NbSbO4 (Pna21) by DFT-HSE06 → calculated minimum vertical gap between the valence and conduction bands 3.81 eV, calculated fundamental gap including spin–orbit effects 3.71 eV; vs observed: band gap 3.1 eV (powder)
D022 Al3Ta by DFT-PBEsol (remark: without LO-TO splitting) → ω_max(Γ) 360 1/cm
LiKSe (No. 129) by DFT-PBE → magnetic moment 0.0 μB per atom
PbCa3F4 (No. 123) by r2SCAN+rVV10 → mass per unit volume 4.76 g/cm³, energy relative to competing phases 6 meV atom⁻¹, E_coh per atom 5.04 eV/atom, DOS(EF) 0.15 per eV per atom